Compound, Space group, Functional, Result
Na2ZnGeO4, No. 31, r²SCAN, volume of the conventional unit cell 210.7 Å³; number of formula units Z 2; volume per atom 13.17 Å³
Na2CdS2, No. 164, r²SCAN, volume of the unit cell 106.2 Å³; number of atoms in the cell 5; volume per atom 21.24 Å³
Pb2NbSnO6, No. 123, GGA-PBE, unit cell volume (Z = 1) 140.1 Å³
CsGaTe2, No. 15, GGA-PBE, unit cell volume (Z = 4) 697.2 Å³
LaPdAs2, No. 129, r²SCAN, cell volume (8 atoms) 175.4 Å³
TbHfTaN4, Pnma, r²SCAN, unit cell volume (28 atoms) 364.8 Å³
Mg2Nb2IBr7, Cm, HSE06+D3(BJ), unit-cell volume (24 atoms) 602.8 Å³
Co2TlS2, No. 139, PET-OMat-S (machine-learned potential), volume of the unit cell (10 atoms) 181.6 Å³
HfSiO4, No. 141, GGA-PBEsol, unit cell volume (Z = 4) 258.5 Å³
Rb2TlMnCl6, No. 2, r2SCAN+U+rVV10, unit-cell volume 569.2 Å³; number of atoms in the cell 20; volume per atom 28.46 Å³
Zr2Co2Al, No. 71, r2SCAN+rVV10, volume of the conventional unit cell 157.2 Å³; number of formula units Z 2; volume per atom 15.72 Å³
CoNiCu4, P3m1, PET-OMat-S (machine-learned potential), unit cell volume (Z = 1) 68.67 Å³